Calculated properties

Q: What does r²SCAN give for rhombohedral intermetallic MgZr2Al3 in R-3m?
A: The formation energy from the elements is -0.42 eV/atom.

Task: estimate the r²SCAN result for trigonal strontium indium nitride (Sr9In3N2) in P-3m1.
Answer: formation energy from the elements -0.58 eV/atom

Task: estimate the DFT-LDA result for orthorhombic Ba1 O4 S1 in Pnma.
Answer: formation energy from the elements -2.61 eV/atom
In experiments on it, the formation enthalpy is -2.5448 eV/atom (298 K).

Q: What does r²SCAN give for coesite (SiO2) in C2/c?
A: The formation energy from the elements is -3.01 eV/atom.
In experiments on SiO2 (C2/c), the formation enthalpy is -216.4 kcal/mol (coesite).

Task: estimate the r²SCAN result for tetragonal intermetallic Ru2MnSn in P4/mmm.
Answer: formation energy from the elements -0.17 eV/atom

Task: estimate the r2SCAN+rVV10 result for monoclinic C2H2N6 in P2_1/c.
Answer: formation energy from the elements 0.25 eV/atom

Q: What does r2SCAN+U give for orthorhombic potassium sodium iron oxide (KNa2FeO3) in Pnma?
A: The formation energy from the elements is -1.70 eV/atom.

Task: estimate the r²SCAN result for orthorhombic intermetallic LaNi in Cmcm.
Answer: formation energy from the elements -0.26 eV/atom
Measurements on it find a formation enthalpy of -49.6 kJ/mol (298 K, high temperature calorimetry).

Q: What does r2SCAN+U+rVV10 give for monoclinic F4 Ga1 Nb1 O2 in Pc (spin-restricted)?
A: The formation energy from the elements is -3.02 eV/atom.

Task: estimate the HSE result for cubic strontium tin oxide (Sr6SnO8) in Fm-3m.
Answer: formation energy from the elements -2.59 eV/atom

Q: What does optB88-vdW give for monoclinic gold vanadium oxide (AuVO3) in Cm?
A: The formation energy from the elements is -1.72 eV/atom.

Task: estimate the r²SCAN result for hexagonal intermetallic Nb2V5 in P6/mmm.
Answer: formation energy from the elements 0.04 eV/atom

Task: estimate the SevenNet-l3i5 (machine-learned potential) result for triclinic Al1 Ga1 Se3 Te1 Zn1 in P1.
Answer: formation energy from the elements -0.66 eV/atom

Q: What does DFT-LDA give for Pb3ZrTi2O9 in P4mm (remark: doubtful: it includes the strain energy of another functional's geometry)?
A: The formation energy from the elements is -2.70 eV/atom.

Q: What does r²SCAN give for Ti6IrCu in Fm-3m (no spin)?
A: The formation energy from the elements is -0.20 eV/atom.

Q: What does r²SCAN give for monoclinic As2 S3 Si1 Y6 in C2/m?
A: The formation energy from the elements is -1.93 eV/atom.

Q: What does HSE give for rhombohedral sodium silver thallium bromide (Na2AgTlBr6) in R3?
A: The formation energy from the elements is -1.04 eV/atom.

Q: What does DFT-LDA give for tetragonal O6 Rb1 Sb1 V2 in I-42m (remark: doubtful: it includes the strain energy of another functional's geometry)?
A: The formation energy from the elements is -2.11 eV/atom.

Task: estimate the r2SCAN+rVV10 result for K4PdPtAs2 in C2/m.
Answer: formation energy from the elements -0.52 eV/atom

Q: What does r²SCAN give for orthorhombic intermetallic Ca2In in Pnma?
A: The formation energy from the elements is -0.47 eV/atom.

Q: What does r2SCAN+rVV10 give for SbSiTe3 in R-3?
A: The formation energy from the elements is -0.14 eV/atom.

Task: estimate the rev-vdW-DF2 result for Mg2Y2Rh4SnSi3 in P-1 (P-1 order with 42% unlike pairs) (remark: doubtful: it includes the strain energy of another functional's geometry).
Answer: formation energy from the elements -0.62 eV/atom

Task: estimate the BEEF-vdW result for rhombohedral As1 B2 In5 Sb6 in R3m (remark: doubtful: it includes the strain energy of another functional's geometry).
Answer: formation energy from the elements 0.23 eV/atom

Task: estimate the HSE result for rhombohedral intermetallic Mo3W3Pt2 in R32.
Answer: formation energy from the elements -0.02 eV/atom

Task: estimate the r²SCAN result for orthorhombic Al2 As4 B1 Ga1 in Pmm2.
Answer: formation energy from the elements -0.33 eV/atom

Task: estimate the r²SCAN result for cubic intermetallic NbFeSn in F-43m.
Answer: formation energy from the elements -0.03 eV/atom

Q: What does HSE give for monoclinic La6 N4 S1 Se1 in C2/m?
A: The formation energy from the elements is -1.69 eV/atom.

Q: What does r²SCAN give for Mn2Pd9Sb in P4/mmm?
A: The formation energy from the elements is -0.37 eV/atom.

Q: What does r2SCAN+rVV10 give for monoclinic cesium promethium terbium selenide (Cs3Pm2TbSe6) in C2/m?
A: The formation energy from the elements is -2.04 eV/atom.

Q: What does r²SCAN give for monoclinic gadolinium rhenium boride (Gd2Re3B6) in C2/c?
A: The formation energy from the elements is -0.55 eV/atom.

Task: estimate the r²SCAN result for monoclinic Au1 Sb2 Se1 in C2/m.
Answer: formation energy from the elements -0.04 eV/atom

Q: What does r²SCAN give for monoclinic tungsten nickel phosphide (W2NiP3) in C2/m?
A: The formation energy from the elements is -0.43 eV/atom.